r2SCAN meta-GGA gives half-Heusler CoTiSb (space group #216) a magnetic moment per formula unit of 0.00 μB.
r2SCAN meta-GGA gives ZnYAsO (space group #166) a magnetic moment per formula unit of 0.00 μB.